Computed values

Calculations on Mg$_5$Au$_2$Ga$_5$ (C2/m) with r²SCAN yield an enthalpy of formation of -0.3 eV atom⁻¹. With r2SCAN with HSE06 band edges, we obtain for Al$_\text{Mg}$ in calcium magnesium silicide (CaMgSi) (Pnma) (at the allowed chemical potentials that minimize its formation energy) a defect formation energy at the valence band maximum (q = +1) of 0.01 eV and a defect formation energy at the valence band maximum (q = 0) of 0.29 eV. Calculations on Bi$_\text{Hg}$ in ordered Hg$_{0.25}$Zn$_{0.75}$Te (Pmn2$_1$) (sublattice concentration 1/4) with HSE yield a theoretical largest energy gap near the Fermi level of 1.463 eV and a theoretical electronic gap between occupied and empty levels of 0.000 eV. With r²SCAN, we obtain for Hf$_6$CoIn$_2$ (P$\bar{6}$2m) a shear modulus of 62.7 GPa, an E-modulus of 160 GPa, a Poisson's ratio of 0.27, a ρ of 12.1 g/cm³, a bulk modulus B of 118 GPa and a universal elastic anisotropy index of 0.22.